1. orthorhombic Nb2Ti2CN2 (Imm2): DFT-PBEsol electrical resistivity at 300 K 39.0 micro-ohm cm
2. cubic FeIr3 (Pm-3m): DFT-PBEsol electrical resistivity at 300 K 20.0 micro-ohm cm
3. orthorhombic NbWMoC3 (Amm2): DFT-PBEsol electrical resistivity at 300 K 24.8 micro-ohm cm
4. orthorhombic Ta2HfW5 (Pmm2): DFT-PBEsol electrical resistivity at 300 K 61.9 micro-ohm cm
5. Y2ZrNiCu2Al3 (Amm2): DFT-PBEsol electrical resistivity at 300 K 67.4 micro-ohm cm
6. trigonal TiVRuC (P-3m1): DFT (r2SCAN) electrical resistivity at 300 K 50.3 micro-ohm cm
7. orthorhombic Zr3Rh (Cmcm): DFT (r2SCAN) electrical resistivity at 300 K 84.0 micro-ohm cm; vs lab value: Zr3Rh (amorphous): resistivity 220 μΩ cm
8. monoclinic CaGa4 (C2/m): DFT (r2SCAN) electrical resistivity at 300 K 37.0 micro-ohm cm
9. hexagonal La3CoAl3Si2 (P-62m): DFT (r2SCAN) electrical resistivity at 300 K 66.0 micro-ohm cm
10. ScAu3 (Pmmn): DFT (r2SCAN) electrical resistivity at 300 K 14.0 micro-ohm cm
11. hexagonal Ni3InGa2 (P-6m2): DFT (r2SCAN) electrical resistivity at 300 K 7.4 micro-ohm cm
12. Pt2Cd (P-3m1): DFT-PBEsol electrical resistivity at 300 K 6.0 micro-ohm cm
13. Mg6In2N (Fm-3m): DFT (r2SCAN) electrical resistivity at 300 K 15.0 micro-ohm cm
14. C15 ZrFe2: DFT-PBEsol electrical resistivity at 300 K 26.0 micro-ohm cm
15. tetragonal SrPt2AuB (P4mm): DFT (r2SCAN) electrical resistivity at 300 K 9.4 micro-ohm cm
16. tetragonal HfTiCN (I41md), same cell size and shape as HfZrCN: DFT-PBEsol electrical resistivity at 300 K 37.4 micro-ohm cm